tetragonal ordered Sr4Sb0.5As2.5 in I-4 by r²SCAN+rVV10 => formation energy relative to the convex hull 50 meV atom⁻¹, cohesive energy 3.70 eV per atom, electronic DOS g(E_F) 0.83 per eV per atom, unrenormalised electronic heat capacity coefficient 13.72 mJ/(mol K²), theoretical density 4.63 g/cm^3, formation energy with SOC -1.302 eV per atom
monoclinic Y2Mg3Rh2 in C2/m by r²SCAN => formation energy relative to the convex hull 52 meV atom⁻¹, cohesive energy 3.98 eV per atom, electronic DOS g(E_F) 0.54 per eV per atom, unrenormalised electronic heat capacity coefficient 8.89 mJ/(mol K²), theoretical density 5.06 g/cm^3
BaRhZn2In in P4/mmm by r²SCAN => formation energy relative to the convex hull 73 meV atom⁻¹, cohesive energy 2.98 eV per atom, electronic DOS g(E_F) 0.48 per eV per atom, unrenormalised electronic heat capacity coefficient 5.65 mJ/(mol K²), theoretical density 6.54 g/cm^3
cubic CrFe7 in Fm-3m by r²SCAN => formation energy relative to the convex hull 160 meV atom⁻¹, cohesive energy 4.36 eV per atom, electronic DOS g(E_F) 0.78 per eV per atom, unrenormalised electronic heat capacity coefficient 14.64 mJ/(mol K²), theoretical density 7.56 g/cm^3
orthorhombic Sc5VRu6 in Cmmm by r²SCAN => formation energy relative to the convex hull 2 meV atom⁻¹, cohesive energy 5.77 eV per atom, electronic DOS g(E_F) 0.65 per eV per atom, unrenormalised electronic heat capacity coefficient 18.2 mJ/(mol K²), theoretical density 7.76 g/cm^3
tetragonal TiVW in P4/nmm by r²SCAN => formation energy relative to the convex hull 77 meV atom⁻¹, cohesive energy 5.75 eV per atom, electronic DOS g(E_F) 1.13 per eV per atom, unrenormalised electronic heat capacity coefficient 8.01 mJ/(mol K²), theoretical density 10.18 g/cm^3, formation energy with SOC 0.029 eV per atom
Ti2ReZn in P4/mmm by r²SCAN => formation energy relative to the convex hull 0.0 meV atom⁻¹, cohesive energy 5.01 eV per atom, electronic DOS g(E_F) 0.62 per eV per atom, unrenormalised electronic heat capacity coefficient 5.84 mJ/(mol K²), theoretical density 9.47 g/cm^3, formation energy with SOC -0.398 eV per atom
orthorhombic Y2AuN in Cmcm by r²SCAN => formation energy relative to the convex hull 139 meV atom⁻¹, cohesive energy 5.43 eV per atom, electronic DOS g(E_F) 0.56 per eV per atom, unrenormalised electronic heat capacity coefficient 5.28 mJ/(mol K²), theoretical density 8.50 g/cm^3, formation energy with SOC -1.334 eV per atom
hexagonal BaIr2Al9 in P6/mmm by r²SCAN => formation energy relative to the convex hull 0.0 meV atom⁻¹, cohesive energy 4.68 eV per atom, electronic DOS g(E_F) 0.13 per eV per atom, unrenormalised electronic heat capacity coefficient 3.5 mJ/(mol K²), theoretical density 5.45 g/cm^3, formation energy with SOC -0.620 eV per atom
tetragonal CrRh4CuGa2 in P4/mmm by r²SCAN => formation energy relative to the convex hull 0.0 meV atom⁻¹, cohesive energy 4.84 eV per atom, electronic DOS g(E_F) 0.38 per eV per atom, unrenormalised electronic heat capacity coefficient 7.20 mJ/(mol K²), theoretical density 10.43 g/cm^3
monoclinic Sr2Pd6Ge in C2/m by r²SCAN => formation energy relative to the convex hull 24 meV atom⁻¹, cohesive energy 4.17 eV per atom, electronic DOS g(E_F) 0.25 per eV per atom, unrenormalised electronic heat capacity coefficient 5.31 mJ/(mol K²), theoretical density 8.57 g/cm^3
La4IrSn in P21/m by r²SCAN => formation energy relative to the convex hull 66 meV atom⁻¹, cohesive energy 5.03 eV per atom, electronic DOS g(E_F) 0.72 per eV per atom, unrenormalised electronic heat capacity coefficient 10.14 mJ/(mol K²), theoretical density 7.35 g/cm^3, formation energy with SOC -0.673 eV per atom
tetragonal ordered Mg0.5Zn1.5Zr in P4/mmm by r²SCAN => formation energy relative to the convex hull 60 meV atom⁻¹, cohesive energy 3.15 eV per atom, electronic DOS g(E_F) 0.58 per eV per atom, unrenormalised electronic heat capacity coefficient 4.11 mJ/(mol K²), theoretical density 6.21 g/cm^3
orthorhombic Y3Rh4P4 in Immm by r²SCAN => formation energy relative to the convex hull 75 meV atom⁻¹, cohesive energy 5.62 eV per atom, electronic DOS g(E_F) 0.37 per eV per atom, unrenormalised electronic heat capacity coefficient 9.6 mJ/(mol K²), theoretical density 7.37 g/cm^3
Cr4MnRh15 in P4/mmm by r²SCAN => formation energy relative to the convex hull 3 meV atom⁻¹, cohesive energy 5.11 eV per atom, electronic DOS g(E_F) 1.06 per eV per atom, unrenormalised electronic heat capacity coefficient 49.8 mJ/(mol K²), theoretical density 11.02 g/cm^3
tetragonal Sr2Cu3InGe4 in P-4m2 by r²SCAN => formation energy relative to the convex hull 34 meV atom⁻¹, cohesive energy 3.69 eV per atom, electronic DOS g(E_F) 0.30 per eV per atom, unrenormalised electronic heat capacity coefficient 7.1 mJ/(mol K²), theoretical density 6.48 g/cm^3